DFT results

DFT (r2SCAN) run on VW2Al [Ama2], (011) surface, ending in VWAl over W finished: work function = 4.56 eV
DFT (PBEsol) run on rock-salt KCl [Fm-3m] finished: B_0 = 18 GPa; vs lab value: bulk modulus = 17.4 GPa (rocksalt, 293 K)